Computed values

crystal & space group & functional & result \\
\hline
monoclinic La$_4$NiIr$_2$ & C2/m & r2SCAN & second-order elastic constant C$_{46}$ 0.9 GPa \\
C2/c BiO2(100) on Pnna SnWO4(010) & - & r²SCAN+rVV10 with HSE06 band edges & band offset VBM(BiO$_2$) − VBM(SnWO$_4$) -0.73 eV; band offset CBM(BiO$_2$) − CBM(SnWO$_4$) -0.20 eV \\